PbSn2Br6 (space group C2/m) by r2SCAN+rVV10 -> volume of the conventional unit cell 571.3 Å³, number of formula units Z 2
V8Co (space group I4/mmm) by MACE-MPA-0 (machine-learned potential) -> volume of the conventional unit cell (Z = 2) 234.1 Å³, volume per atom 13.01 Å³